Computed values

r2SCAN gives BeTa2 in I4/mcm a total magnetic moment of 0.00 μB/formula unit. r2SCAN+D4 predicts that GeI2 in R-3m has a total magnetic moment of 0.00 μB/formula unit. SCAN gives Mo2S3 in P21/m a total magnetic moment of 0.14 μB/formula unit. r2SCAN predicts that Zn8TeSe2S5 in C2 has a total magnetic moment of 0.00 μB/formula unit. r2SCAN predicts that Ir27Ni18PaTh8 in Amm2 has a total magnetic moment of 0.00 μB/formula unit. MS1 predicts that TiAu2 in I4/mmm has a total magnetic moment of 0.47 μB/formula unit. HISS gives FeTa in Pm-3m a total magnetic moment of 0.95 μB/formula unit. r2SCAN+rVV10 gives Hf2KSe4 in Pnma a total magnetic moment of 0.00 μB/formula unit. LDA (VWN) gives FePt2Hg in P4/mmm (remark: other calculations of this phase find no net moment) a total magnetic moment of 3.55 μB/formula unit. r2SCAN+rVV10 predicts that L12 CrPd3 in Pm-3m has a total magnetic moment of 0.00 μB/formula unit. r2SCAN predicts that CuMnLa2N in P4/mmm has a total magnetic moment of 0.00 μB/formula unit. r2SCAN gives MnTi7HfB18 in R3m a total magnetic moment of 3.42 μB/formula unit. r2SCAN gives ZrRhAlO5 in Pbca a total magnetic moment of 0.00 μB/formula unit. r2SCAN gives Fe2Se3 in C2/m a total magnetic moment of 0.00 μB/formula unit. mBEEF predicts that Mn4TiSc in F-43m (remark: doubtful; another spin order may be lower) has a total magnetic moment of 3.56 μB/formula unit. r2SCAN predicts that WV14Hf in Cmmm has a total magnetic moment of 0.00 μB/formula unit. r2SCAN gives VCs3S4 in Pnma a total magnetic moment of 0.00 μB/formula unit. r2SCAN predicts that W(NH3)O3 in Cm has a total magnetic moment of 0.00 μB/formula unit. optB88-vdW gives rosiaite-type NiSb2O6 in P-31m (remark: other calculations of this phase find no net moment) a total magnetic moment of 2.00 μB/formula unit. r2SCAN predicts that Pt3NiW2 in Pmmn has a total magnetic moment of 0.00 μB/formula unit. WC gives Pd2CoFe2 in I4mm (remark: another spin order may be lower) a total magnetic moment of 7.87 μB/formula unit. r2SCAN gives Al16Zn8O31 in R3m a total magnetic moment of 0.00 μB/formula unit. r2SCAN+U predicts that Mn3CuO4 in C2/m has a total magnetic moment of 0.00 μB/formula unit. r2SCAN+rVV10 predicts that PdTl2As in R3m has a total magnetic moment of 0.00 μB/formula unit.